{"formula": "Sr6PtAu5", "sg": "Cmmm", "xc": "r²SCAN", "bare conduction-electron plasma energy Ep [eV]": 5.52, "minimum Drude plasma frequency over polarization directions [eV]": 5.43, "energy of the lowest-lying plasmon [eV]": 9.93, "solar absorptance of an opaque sample [%]": 41, "visible light transmittance of a 10 nm film [%]": 50, "spectral width of the indefinite-permittivity range [eV]": 0.00}
{"formula": "Mg3Pd4Ga2", "sg": "P-3m1", "xc": "r²SCAN", "bare conduction-electron plasma energy Ep [eV]": 6.54, "minimum Drude plasma frequency over polarization directions [eV]": 5.42, "energy of the lowest-lying plasmon [eV]": 14.63, "−ε1/ε2 at 633 nm": 1.3, "solar absorptance of an opaque sample [%]": 29, "visible light transmittance of a 10 nm film [%]": 55}
{"formula": "Hf3C2", "sg": "R-3m", "xc": "r²SCAN", "bare conduction-electron plasma energy Ep [eV]": 3.62, "minimum Drude plasma frequency over polarization directions [eV]": 3.10, "energy of the lowest-lying plasmon [eV]": 20.57, "solar absorptance of an opaque sample [%]": 52, "visible light transmittance of a 10 nm film [%]": 31, "spectral width of the indefinite-permittivity range [eV]": 0.00}
{"formula": "Li6Pt2Cu", "sg": "R-3m", "xc": "r²SCAN", "bare conduction-electron plasma energy Ep [eV]": 5.78, "minimum Drude plasma frequency over polarization directions [eV]": 4.55, "energy of the lowest-lying plasmon [eV]": 7.57, "−ε1/ε2 at 633 nm": 0.51, "solar absorptance of an opaque sample [%]": 38}
{"formula": "Y3RuPt2InSn2", "sg": "Amm2", "xc": "r²SCAN", "bare conduction-electron plasma energy Ep [eV]": 3.30, "minimum Drude plasma frequency over polarization directions [eV]": 2.78, "energy of the lowest-lying plasmon [eV]": 14.73, "solar absorptance of an opaque sample [%]": 51, "visible light transmittance of a 10 nm film [%]": 22, "spectral width of the indefinite-permittivity range [eV]": 0.00}
{"formula": "Ta2PtSe4S2", "sg": "C2/m", "xc": "r²SCAN+rVV10", "bare conduction-electron plasma energy Ep [eV]": 2.26, "minimum Drude plasma frequency over polarization directions [eV]": 0.19, "energy of the lowest-lying plasmon [eV]": 21.37, "solar absorptance of an opaque sample [%]": 65, "visible light transmittance of a 10 nm film [%]": 47, "spectral width of the indefinite-permittivity range [eV]": 0.71}
{"formula": "Sc4RhGa12", "sg": "Im-3m", "xc": "r²SCAN", "bare conduction-electron plasma energy Ep [eV]": 4.00, "energy of the lowest-lying plasmon [eV]": 14.73, "−ε1/ε2 at 633 nm": 0.12, "solar absorptance of an opaque sample [%]": 36, "visible light transmittance of a 10 nm film [%]": 21, "average interband dielectric loss factor ε″ over the 800–2500 nm band": 56}
{"formula": "Rh3Pt3Sn2", "sg": "Pmmm", "xc": "r²SCAN", "bare conduction-electron plasma energy Ep [eV]": 3.67, "minimum Drude plasma frequency over polarization directions [eV]": 3.47, "energy of the lowest-lying plasmon [eV]": 19.94, "−ε1/ε2 at 633 nm": 0.04, "solar absorptance of an opaque sample [%]": 39, "visible light transmittance of a 10 nm film [%]": 13}